First-principles data

Task: estimate the r2SCAN meta-GGA result for tetragonal In2TiMg (P4/mmm).
Answer: Ti 3d partial density of states at the Fermi level per eV per Ti atom 1.02, In 5s partial density of states at the Fermi level per eV per In atom 0.072 and In 5p partial density of states at the Fermi level per eV per In atom 0.34

Q: What does r2SCAN meta-GGA give for rhombohedral Ag6SiF12 (R-3)?
A: The Ag 4d partial density of states at the Fermi level per eV per Ag atom is 0.86, the Si 3p partial density of states at the Fermi level per eV per Si atom is 0.005 and the F 2p partial density of states at the Fermi level per eV per F atom is 0.18.